DFT results

stannite CuZn₂GaS₄, at 300 K by DFT-r2SCAN → lattice thermal conductivity (k_L) 16 W m⁻¹ K⁻¹, isotopically pure lattice thermal conductivity 16 W m⁻¹ K⁻¹, lattice thermal conductivity κ_L for 100 nm grains 5.4 W m⁻¹ K⁻¹, lattice heat diffusivity 8.3 mm²/s, C_V/V 1.95 MJ/(m³ K), heat-capacity-weighted anharmonic linewidth (% of frequency) 2.3
Ni₂FeRhO₆ (space group R3, #146), at 300 K by r2SCAN+U → κ_ph ∥ a 14 W m⁻¹ K⁻¹, lattice thermal conductivity κ_l in the b direction 14 W m⁻¹ K⁻¹, lattice thermal conductivity κ_l in the c direction 13 W m⁻¹ K⁻¹
Rb₃FeS₃ (space group P2₁/c, #14), at 300 K by r2SCAN+rVV10 → lattice thermal conductivity (k_L) 0.40 W m⁻¹ K⁻¹, isotopically pure lattice thermal conductivity 0.40 W m⁻¹ K⁻¹, lattice thermal conductivity κ_L for 100 nm grains 0.37 W m⁻¹ K⁻¹, lattice heat diffusivity 0.30 mm²/s, C_V/V 1.32 MJ/(m³ K), heat-capacity-weighted anharmonic linewidth (% of frequency) 6.7
Mg₁₄NiMnO₁₆ (space group Pmmm, #47), at 300 K by r2SCAN+U → κ_ph ∥ a 30 W m⁻¹ K⁻¹, lattice thermal conductivity κ_l in the b direction 31 W m⁻¹ K⁻¹, lattice thermal conductivity κ_l in the c direction 27 W m⁻¹ K⁻¹
ZnGa₂Se₃S (space group P1, #1), at 600 K by DFT-r2SCAN → κ_ph ∥ a 4.0 W m⁻¹ K⁻¹, lattice thermal conductivity κ_l in the b direction 4.1 W m⁻¹ K⁻¹, lattice thermal conductivity κ_l in the c direction 5.1 W m⁻¹ K⁻¹
CuTi₂O₂(PO₄)₂ (space group P2₁/c, #14), at 300 K by DFT-r2SCAN → κ_ph ∥ a 3.6 W m⁻¹ K⁻¹, lattice thermal conductivity κ_l in the b direction 4.0 W m⁻¹ K⁻¹, lattice thermal conductivity κ_l in the c direction 3.1 W m⁻¹ K⁻¹
hauerite (MnS₂) (space group Pa3̄, #205), at 600 K by DFT-r2SCAN → lattice thermal conductivity (k_L) 2.3 W m⁻¹ K⁻¹, isotopically pure lattice thermal conductivity 2.3 W m⁻¹ K⁻¹, lattice thermal conductivity κ_L for 100 nm grains 1.9 W m⁻¹ K⁻¹, lattice heat diffusivity 1.1 mm²/s, C_V/V 2.18 MJ/(m³ K), heat-capacity-weighted anharmonic linewidth (% of frequency) 5.6
La2Sn2O7 (space group Fd-3m), at 300 K by DFT-r2SCAN → lattice thermal conductivity (k_L) 7.4 W m⁻¹ K⁻¹, isotopically pure lattice thermal conductivity 7.4 W m⁻¹ K⁻¹, lattice thermal conductivity κ_L for 100 nm grains 3.8 W m⁻¹ K⁻¹, lattice heat diffusivity 3.1 mm²/s, C_V/V 2.36 MJ/(m³ K), heat-capacity-weighted anharmonic linewidth (% of frequency) 2.1
Rb₂LiLa(BO₃)₂ (space group P2₁/c, #14), at 300 K by DFT-r2SCAN → lattice thermal conductivity (k_L) 0.97 W m⁻¹ K⁻¹, isotopically pure lattice thermal conductivity 0.98 W m⁻¹ K⁻¹, lattice thermal conductivity κ_L for 100 nm grains 0.87 W m⁻¹ K⁻¹, lattice heat diffusivity 0.50 mm²/s, C_V/V 1.94 MJ/(m³ K)
BaY2Te4 (space group Pnma), at 300 K by r2SCAN+rVV10 → lattice thermal conductivity (k_L) 1.8 W m⁻¹ K⁻¹, isotopically pure lattice thermal conductivity 1.8 W m⁻¹ K⁻¹, lattice thermal conductivity κ_L for 100 nm grains 1.3 W m⁻¹ K⁻¹, lattice heat diffusivity 1.6 mm²/s, C_V/V 1.14 MJ/(m³ K), heat-capacity-weighted anharmonic linewidth (% of frequency) 1.3
K₂Na₂CeO₄ (space group C2/m, #12), at 300 K by DFT-r2SCAN → lattice thermal conductivity (k_L) 4.2 W m⁻¹ K⁻¹, isotopically pure lattice thermal conductivity 4.2 W m⁻¹ K⁻¹, lattice thermal conductivity κ_L for 100 nm grains 2.9 W m⁻¹ K⁻¹, lattice heat diffusivity 2.0 mm²/s, C_V/V 2.05 MJ/(m³ K), heat-capacity-weighted anharmonic linewidth (% of frequency) 3.2
Ba₂VN₃ (space group Cmce, #64), at 600 K by DFT-r2SCAN → κ_ph ∥ a 1.8 W m⁻¹ K⁻¹, lattice thermal conductivity κ_l in the b direction 0.84 W m⁻¹ K⁻¹, lattice thermal conductivity κ_l in the c direction 1.1 W m⁻¹ K⁻¹